Within BEEF-vdW, cubic RhIn2 (Fm-3m) is found to have an elastic modulus C44 of 26.63 GPa, a Poisson's ratio from the Hill-averaged bulk and shear moduli of 0.356, a longitudinal sound speed in the polycrystalline material of 3.784 km s⁻¹, a transverse wave speed cT in a polycrystalline solid of 1.788 km s⁻¹ and a Debye temperature (elastic) of 212.8 K.
trigonal W2MoSnC4 (P3m1) was studied in PET-OMat-S (machine-learned potential), where its elastic modulus C44 equals 12.39 GPa, its Poisson's ratio from the Hill-averaged bulk and shear moduli equals 0.428, its longitudinal sound speed in the polycrystalline material equals 4.834 km s⁻¹, its transverse wave speed cT in a polycrystalline solid equals 1.715 km s⁻¹ and its Debye temperature (elastic) equals 243.1 K.